| formula | symmetry | case | theory | remark | result | observed |
|---|---|---|---|---|---|---|
| CaBiO2I | I4mm | at the lattice parameters of PbBiO2I | r2SCAN | - | median photon energy of the optical transitions 6.394 eV | - |
| Ir4Cu3 | R3 | - | LDA | - | N(E) within ~0.2 eV of EF 0.977 states/eV per atom | - |
| Cu4GeO4 | I-4m2 | - | r²SCAN+U | - | crystallographic density Dx 5.15 g/cm³; formation energy ΔEcp relative to the most competing phases 98 meV atom⁻¹ | - |
| Nb5VRhNi | Pmm2 | - | r2SCAN | - | average volume per atom 16.1 Å^3/atom | - |
| BiSb3Te6 | R-3m | point defect Te_Bi, under the most favorable growth conditions for the defect | r²SCAN+rVV10 with HSE06 band edges | - | formation energy ΔEf with the Fermi level at the center of the bandgap 0.63 eV | - |
| Mo2Sb2O11 | R-3m | - | r²SCAN+rVV10 | has imaginary modes; without LO-TO splitting | ω_max(Γ) 1031 cm^-1 | - |
| RbNaNp2Br8 | P-1 | - | r²SCAN+rVV10 | - | electron effective mass me* along the c direction 12 m₀ | - |
| perovskite KCuF3 | I4/mcm | - | PBE+D3 | - | lattice constant a 5.871 Å; unit-cell parameter c 7.903 Å | a = 5.855, c = 7.852 Å (tetragonal distorted perovskite, X-ray diffraction) |